Simulation summary

When Nb7Co6 (R-3m) is calculated with PET-OMat-S (machine-learned potential), the volume of the conventional unit cell (hexagonal axes) is 563.6 Å³ and the number of atoms in the cell is 39.

We ran PET-OMAD-S (machine-learned potential) on Mg6Sb3As (#8) and found that its volume of the conventional unit cell (20 atoms) is 490.7 Å³.

We ran r²SCAN+U on NpK2Cs3F9 (#164) and found that its volume of the conventional unit cell (15 atoms) is 345.9 Å³.

We ran CHGNet 0.3.0 (machine-learned potential) on SnGe9Si2 (#156) and found that its volume of the conventional unit cell is 289.0 Å³, its number of atoms in the cell is 12 and its volume per atom is 24.09 Å³.

We ran GGA-PBEsol on Zn3Cd2CuO6 (#146) and found that its volume of the conventional unit cell (hexagonal axes, 36 atoms) is 467.1 Å³ and its volume per atom is 12.97 Å³.

We ran GGA-PBE on cubic double perovskite BiNaCs2I6 and found that its volume of the conventional unit cell is 1962 Å³, its number of atoms in the cell is 40 and its volume per atom is 49.06 Å³.

We ran optB88-vdW on L12 AuAg3 (#221) and found that its volume of the conventional unit cell is 71.73 Å³ and its number of atoms in the cell is 4.

We ran GGA-PBE on Au2Ge2Te5 (#164) and found that its volume of the conventional unit cell is 234.9 Å³, its number of formula units Z is 1 and its volume per atom is 26.10 Å³.

When TaFePb2O6 (#123) is calculated with SevenNet-l3i5 (machine-learned potential) (remark: not the ground state), the volume of the conventional unit cell is 132.3 Å³ and the number of atoms in the cell is 10.

When Hg4MgTe5 (#119) is calculated with HSE06, the volume of the conventional unit cell (20 atoms) is 700.0 Å³.

When Fe (Fm-3m) is calculated with EAM (force field), the volume of the conventional unit cell (4 atoms) is 48.97 Å³.

When PtCaGe (#187) is calculated with GGA-PBEsol, the volume of the conventional unit cell (3 atoms) is 60.90 Å³.

We ran r²SCAN+rVV10 on ScSbTe3 (#70) and found that its volume of the conventional unit cell (Z = 16) is 2625 Å³.

When ZnCd4SSe4 (#160) is calculated with r²SCAN, the volume of the conventional unit cell (hexagonal axes) is 806.4 Å³, the number of atoms in the cell is 30 and the volume per atom is 26.88 Å³.

We ran r²SCAN on B3O3N (P63/m) and found that its volume of the conventional unit cell is 95.62 Å³ and its number of atoms in the cell is 14.

We ran r²SCAN+U on Mo2GaO6 (#7) and found that its volume of the conventional unit cell (Z = 2) is 196.2 Å³.

We ran RPBE on chalcopyrite CuAlS2 (I-42d) and found that its volume of the conventional unit cell is 309.3 Å³, its number of atoms in the cell is 16 and its volume per atom is 19.33 Å³.

When zinc-blende GaSb is calculated with GGA-PBEsol, the volume of the conventional unit cell (8 atoms) is 228.2 Å³ and the volume per atom is 28.53 Å³.

When Ta2W2S3Te3Se2 (#156) is calculated with rVV10, the volume of the conventional unit cell is 274.3 Å³ and the number of formula units Z is 1.

We ran PET-OMAD-S (machine-learned potential) on MoHfC (#160) and found that its volume of the conventional unit cell (hexagonal axes, Z = 3) is 124.8 Å³.

We ran GGA-PBE on Al2ScYN4 (#65) and found that its volume of the conventional unit cell (Z = 2) is 178.9 Å³.

We ran TM on PbFe (#191) and found that its volume of the conventional unit cell (6 atoms) is 116.5 Å³ and its volume per atom is 19.42 Å³.

We ran MACE-MPA-0 (machine-learned potential) on PdTe2 (#205) and found that its volume of the conventional unit cell (12 atoms) is 300.6 Å³.

We ran r²SCAN on ZnHfN2 (Pna21) and found that its volume of the conventional unit cell (16 atoms) is 213.9 Å³.

We ran rVV10 on W2SeTe3 (#6) and found that its volume of the conventional unit cell (6 atoms) is 156.9 Å³ and its volume per atom is 26.15 Å³.

When SrMg2As2 (P-3m1) is calculated with PBEsol+D3, the volume of the conventional unit cell (5 atoms) is 121.4 Å³.

We ran GGA-PBE on TaTi7SiC3 (#8) and found that its volume of the conventional unit cell is 356.7 Å³, its number of formula units Z is 2 and its volume per atom is 14.86 Å³.

When Be16Ni7Hf6 (#225) is calculated with r²SCAN, the volume of the conventional unit cell is 1297 Å³ and the number of atoms in the cell is 116.

We ran HSE06+D3 on AlAsO3 (#148) and found that its volume of the conventional unit cell (hexagonal axes) is 359.7 Å³ and its number of formula units Z is 6.

We ran LDA on Y2S2Te (#164) and found that its volume of the conventional unit cell (5 atoms) is 124.1 Å³.

When Hf5Se9Te (#156) is calculated with r²SCAN+D3(BJ), the volume of the conventional unit cell is 384.2 Å³ and the number of formula units Z is 1.

When In5CuNi35Ta5Te4 (#38) is calculated with r²SCAN, the volume of the conventional unit cell (Z = 2) is 1328 Å³ and the volume per atom is 13.28 Å³.